Computed values

When MgAgBi (F-43m) is calculated with r²SCAN+rVV10, the net magnetization is 0.00 Bohr magnetons per atom.